Computed values

r2SCAN run on Ta2Sn3CdO9 (Cm) finished: unit-cell volume (Z = 2) = 461.7 Å³
rVV10 run on 1T-tantalum disulphide finished: unit-cell volume (3 atoms) = 59.73 Å³, volume per atom = 19.91 Å³